{"compound": "CdO", "space_group": "P63/m", "method": "r2SCAN", "cell volume V [Å³]": 239.1, "number of formula units Z": 6}
{"compound": "sulvanite Cu3NbS4", "space_group": "P-43m", "method": "HSEsol", "unit cell volume [Å³]": 164.2, "number of formula units Z": 1, "volume per atom [Å³]": 20.52}